{"compound": "Cs2TlFeO4", "space_group": "I-4, #82", "method": "HSE06", "sizes of the largest moments within atomic spheres (Fe) [μB]": 3.78, "sizes of the largest moments within atomic spheres (O) [μB]": 0.13}
{"compound": "Ru5InSi4", "space_group": "P4/mmm, #123", "method": "r2SCAN", "unscreened plasma energy of free electrons [eV]": 5.04, "least unscreened plasma energy over polarisations [eV]": 3.65, "lowest plasmon [eV]": 21.67, "sunlight absorbed by an opaque piece [%]": 46, "daylight through a 10 nm film [%]": 31, "width of hyperbolic range [eV]": 0.00}
{"compound": "Fe6PdPt5", "space_group": "Immm", "method": "r2SCAN", "magnetisation [T]": 1.49, "spin polarisation at Fermi level [%]": -57}
{"compound": "KBa3NbO6", "space_group": "R-3c, #167", "method": "r2SCAN", "energy above hull [meV/atom]": 0.0, "cohesive energy [eV/atom]": 5.64, "density [g/cm³]": 5.56}
{"compound": "BaGa3Al", "space_group": "I4mm, #107", "method": "HSE06", "calculated band gap [eV]": 0.0}
{"compound": "ferroelectric LiTaO3", "space_group": "R3c", "system": "N on O's site", "method": "r2SCAN with HSE06 band edges", "zero phonon line (electron capture at charge 0) [eV]": 3.27, "relaxation energy (electron capture at charge 0) [eV]": 1.35, "mean phonon energy (electron capture at charge 0) [meV]": 61, "lower bound on the Huang Rhys factor (electron capture at charge 0)": 22.2, "classical barrier to nonradiative capture (electron capture at charge 0) [eV]": 0.69, "emission peak if radiative (electron capture at charge 0) [eV]": 1.92}
{"compound": "Mo2Pd5Ir", "space_group": "Amm2, #38", "system": "[100], [001] shear strain component = +3.38%", "method": "SevenNet-0 (machine-learned potential)", "lowest optical phonon at the zone centre (negative if imaginary) [cm⁻¹]": 62.64}
{"compound": "Zr2Zn", "space_group": "I4/mmm", "system": "neutral Zr vacancy, Zr-rich", "method": "r2SCAN", "unrelaxed formation energy [eV]": 2.70}
{"compound": "Ca3MgAu4", "space_group": "P4/mmm, #123", "method": "r2SCAN", "permittivity at 633 nm (ε1)": -8.1, "permittivity at 633 nm (ε2)": 11}
{"compound": "Na2Se3", "space_group": "Pnma", "system": "Br on Se's site, site 4c at 0.02 0.25 0.65, in the growth that favours it most", "method": "r2SCAN with HSE06 band edges", "remark": "further charges may be stable", "formation energy with Fermi level at valence band top (charge +1) [eV]": 0.70, "formation energy with Fermi level at valence band top (charge 0) [eV]": 1.18, "formation energy with Fermi level at valence band top (charge -1) [eV]": 1.59}
{"compound": "L12 Pt3Ag", "space_group": "Pm-3m, #221", "method": "r2SCAN", "mean Bader charge (Pt) [e]": -0.12, "mean Bader charge (Ag) [e]": 0.35}
{"compound": "Y4ZnSeS2", "space_group": "P2/m, #10", "method": "r2SCAN", "mean Bader charge (Y) [e]": 1.70, "mean Bader charge (Zn) [e]": -1.91, "mean Bader charge (Se) [e]": -1.59, "mean Bader charge (S) [e]": -1.64}
{"compound": "pyrite-type RuS2", "system": "r2SCAN-optimized structure", "method": "r2SCAN0", "calculated least direct gap [eV]": 2.95, "observed": "smallest direct gap 1.85 eV"}
{"compound": "Bi3AsTe3S3", "space_group": "R3m, #160", "method": "r2SCAN+rVV10", "remark": "has imaginary modes; without LO-TO splitting", "highest zone-center phonon [cm-1]": 247}
{"compound": "LaRh2Si2C", "space_group": "I4/mmm, #139", "method": "MACE-MPA-0 (machine-learned potential)", "elastic constant C44 [GPa]": 52.25, "Poisson's ratio (Hill average)": 0.321, "longitudinal speed of sound in a polycrystal [km/s]": 5.780, "transverse speed of sound in a polycrystal [km/s]": 2.965, "elastic Debye temperature [K]": 388.9}
{"compound": "HfSiO4", "space_group": "I41/amd", "system": "Ti on Hf's site next to interstitial H", "method": "HSE06", "metastable transition level above valence band (0/-1) [eV]": 5.78, "metastable transition level below conduction band (0/-1) [eV]": 1.46, "metastable transition level above valence band (-1/-2) [eV]": 4.71, "metastable transition level below conduction band (-1/-2) [eV]": 2.53}